First-principles data

Formula, Symmetry, Case, Theory, Result
CrRh3, Pm-3m, -2% biaxial strain in the (001) plane, PBEsol+DMFT, γ_el 27.144 mJ/(mol K²)
Cu2FeGa, P4/mmm, -, r²SCAN, energy above the convex hull 89 meV atom⁻¹; cohesive energy 3.85 eV atom⁻¹; total density of states (TDOS) at E_F 0.50 per eV per atom; Sommerfeld constant without mass enhancement 4.72 mJ/(mol K²); calculated density 8.61 g/cm3
TiVP, "Pnma, orthorhombic", -, "r²SCAN+rVV10, harmonic, at constant volume", "molar heat capacity at constant volume at 298 K (harmonic, r²SCAN) 62.7 J/(mol K)"
Ca₃La₃Ni₄, "Amm2, orthorhombic", -, r²SCAN, energy above the convex hull 79 meV atom⁻¹; cohesive energy 3.78 eV atom⁻¹; total density of states (TDOS) at E_F 0.74 per eV per atom; Sommerfeld constant without mass enhancement 17.4 mJ/(mol K²); calculated density 5.14 g/cm3